Gd3 Pd2 (P2₁/c, no. 14) was studied in r²SCAN, where its bulk modulus equals 72 GPa.

HgZn3Te4 (Pmm2) was studied in PET-OMAD-S (machine-learned potential), where its bulk modulus equals 46 GPa.

Ge1 La1 Sn2 (P4/mmm, no. 123) was studied in r²SCAN, where its bulk modulus equals 63 GPa.

Ba1 Mg4 Sr3 (Im3̄m, no. 229) was studied in GGA-PBEsol, where its bulk modulus equals 20 GPa.

Within r²SCAN, Lu3 O6 Sc1 (R3̄, no. 148) is found to have a bulk modulus of 168 GPa.

tin telluride (P6₃/mmc, no. 194) was studied in r²SCAN, where its bulk modulus equals 40 GPa. Measurements on SnTe (cubic, Fm-3m) find a bulk modulus of 43.5 GPa (300 K).

C2 Sc4 Se1 Sn1 (P6̄m2, no. 187) was studied in GGA-PBEsol, where its bulk modulus equals 108 GPa.

Within r²SCAN, Hf3 Mo1 N6 Sc2 (C2/m, no. 12) is found to have a bulk modulus of 259 GPa.